DFT (r2SCAN) gives calcite CaCO3 (space group R-3c) a percent change of axes for 1 percent of volume (a) of 0.18 and a percent change of axes for 1 percent of volume (c) of 0.64. DFT (r2SCAN) gives ZnSO4 (space group Pnma) a percent change of axes for 1 percent of volume (a) of 0.13, a percent change of axes for 1 percent of volume (b) of 0.49 and a percent change of axes for 1 percent of volume (c) of 0.38. DFT (r2SCAN) predicts that Hf2AlN MAX phase has a percent change of axes for 1 percent of volume (a) of 0.32 and a percent change of axes for 1 percent of volume (c) of 0.35. r2SCAN+rVV10 gives LaCoSi (lanthanum cobalt silicide) (space group No. 129) a percent change of axes for 1 percent of volume (a) of 0.10 and a percent change of axes for 1 percent of volume (c) of 0.81.